B2 YMg in Pm-3m by PBEsol → unit cell volume (2 atoms) 53.04 Å³
Cu5PO4Te in P4/nmm by BEEF-vdW → unit cell volume (Z = 2) 307.5 Å³, volume per atom 13.98 Å³
AlMnTe4 in No. 10 by r2SCAN+rVV10 → unit cell volume 163.9 Å³, number of formula units Z 1
Cd3HgS3Te in P1 by Stillinger-Weber (force field) → unit cell volume 215.6 Å³, number of formula units Z 1, volume per atom 26.95 Å³
RuNi2AgAl4 in P4/mmm by HISS+SOC → unit cell volume (8 atoms) 104.0 Å³, volume per atom 13.00 Å³
β′-AuZn by MACE-MPA-0 (machine-learned potential) → unit cell volume 32.31 Å³, number of atoms in the cell 2
YPt2Ni in P4/mmm by BEEF-vdW → unit cell volume 67.58 Å³, number of atoms in the cell 4
ZrLa2CaO6 in No. 148 by MS2 → unit cell volume (hexagonal axes) 442.5 Å³, number of atoms in the cell 30
Th3Rh3Al2Ga in Amm2 by r2SCAN → unit cell volume 367.9 Å³, number of atoms in the cell 18
IrSc6Te2 in No. 189 by r2SCAN → unit cell volume (Z = 1) 199.2 Å³
Sn3Ti10Sb3 in No. 189 by PBEsol → unit cell volume 294.6 Å³, number of formula units Z 1
Pd2MnF8 in No. 15 by r2SCAN+U → unit cell volume 609.8 Å³, number of atoms in the cell 44
Al2MnO4 spinel by MACE-MPA-0 (machine-learned potential) (remark: not the ground state) → unit cell volume (Z = 8) 572.1 Å³
Al4P2AsSb in No. 25 by PBE+D3 → unit cell volume (8 atoms) 186.1 Å³
Al2PtRu in No. 47 by r2SCAN → unit cell volume 54.72 Å³, number of atoms in the cell 4, volume per atom 13.68 Å³
BaB6 in Pm-3m by r2SCAN → unit cell volume 77.72 Å³, number of atoms in the cell 7
Zn2CaSb2 in No. 164 by vdW-DF-cx → unit cell volume 124.7 Å³, number of atoms in the cell 5, volume per atom 24.94 Å³
MoHfN2 in No. 187 by PBEsol → unit cell volume 42.24 Å³, number of formula units Z 1
Al2Co15Pr2 in No. 166 by r2SCAN → unit cell volume (hexagonal axes, Z = 3) 757.5 Å³
Ni2Mn2N in No. 65 by PBEsol → unit cell volume (10 atoms) 102.0 Å³
cubic Laves phase Al2Y by PBEsol → unit cell volume (Z = 8) 476.0 Å³
Ni5PdPtMn in No. 123 by PET-OMat-S (machine-learned potential) → unit cell volume (Z = 1) 98.42 Å³
Pt2Mo3Ta3 in No. 155 by OFR2 → unit cell volume (hexagonal axes) 388.1 Å³, number of formula units Z 3, volume per atom 16.17 Å³
TaSiBi in No. 129 by PBEsol → unit cell volume (Z = 2) 115.0 Å³, volume per atom 19.16 Å³
AlNi2Ge2 in No. 164 by r2SCAN → unit cell volume 69.25 Å³, number of atoms in the cell 5
K2Ti2O3Se2 in C2/m by r2SCAN → unit cell volume (18 atoms) 365.0 Å³
Fe3Co4Ge2 in P-3m1 by PBEsol → unit cell volume (Z = 1) 100.8 Å³, volume per atom 11.20 Å³
Ag4BaGe2 in No. 65 by r2SCAN → unit cell volume 300.9 Å³, number of formula units Z 2
marcasite-type RuP2 in No. 58 by r2SCAN+rVV10 → unit cell volume (Z = 2) 86.94 Å³
antimonselite (Sb2Se3) by HSE06 → unit cell volume (20 atoms) 584.6 Å³
1T-RhTe2 by PBEsol → unit cell volume (3 atoms) 70.07 Å³
Cd3ZnSe3Te in P3m1 by PET-OMAD-S (machine-learned potential) → unit cell volume 224.9 Å³, number of formula units Z 1